Simulation summary

[r2SCAN+rVV10 with HSE06 band edges] α-SrBr2(100) covered by α-Li3N(10-10): valence band discontinuity ΔEv (positive if higher in Li3N) = 3.81 eV, conduction band discontinuity ΔEc (positive if higher in Li3N) = 0.30 eV
[PBEsol] ZrSn2N4 (R3m) (remark: doubtful): ε(0) = 23.9
[HSE06] MgTi2O4 (Fd-3m, no. 227), +2% axial strain along [001] at fixed cross-section: lowest optical-branch frequency at the BZ center (negative for an imaginary mode) = -119.2 1/cm
[r²SCAN] LaCu6Au6 (Immm): EFG Vzz (La) = 2.05 ×10²¹ V/m², ηQ(La) = 0.48, magnitude of the La quadrupole coupling constant = 10.2 MHz, position of the highest-frequency peak in the lanthanum NQR spectrum = 2.13 MHz
[r2SCAN with spin–orbit coupling] CdZnTeSe (I212121), electrons: (PF/τ)_max (300 K) = 1.3 ×10¹⁰ W/(m K² s), (PF/τ)_max (600 K) = 3.4 ×10¹⁰ W/(m K² s), (PF/τ)_max (900 K) = 6.3 ×10¹⁰ W/(m K² s)
[RPA+ on r2SCAN's orbitals] gallium mononitride, V(Ga) migration, wurtzite, 3- charge state (remark: not checked against measurements): E_mig for one 3.18 Å hop (second-shortest jump length) = 2.07 eV
[r²SCAN] Hf4GeC2P (P-6m2): shortest Hf–C distance = 2.29 Å, shortest Hf–P distance = 2.62 Å, shortest Hf–Ge distance = 2.85 Å
[r2SCAN+rVV10] FeIn2S4 (I-42m), at 300 K: cutoff frequency for 50% of the phonon heat transport in 100 nm grains = 51 1/cm, cutoff frequency for 90% of the phonon heat transport in 100 nm grains = 86 1/cm
[r²SCAN] Sr3Mg4Sn4 (Immm, no. 71): electronic DOS at the Fermi energy = 0.13 per eV per atom
[r²SCAN] VCrC2 (R-3m, no. 166): magnetization M = 0.00 μB/atom
[r²SCAN] velikite (Cu2HgSnS4), single arsenic impurity atom (remark: it replaces S; with a chemical potential of -0.48 eV for the replaced atom): solution enthalpy referenced to the pure solute element = 0.63 eV
[RPA@r2SCAN] VMoN2 (P-3m1, no. 164): enthalpy of formation = -0.76 eV atom⁻¹